Computed values

tetragonal Mg(NO3)2 in No. 122 / PBE / net moment 0.00 μB/formula unit
hexagonal RbMnH3 in No. 194 / r²SCAN / total spin moment per formula unit 0.00 μB